molybdenum sulfide selenide in P-6m2 was studied in r2SCAN+rVV10, where its shear modulus equals 37.3 GPa, its Young's modulus equals 91.0 GPa, its Poisson ratio equals 0.22, its density equals 5.94 g/cm³, its hydrostatic bulk modulus equals 39.6 GPa and its universal anisotropy index equals 4.7.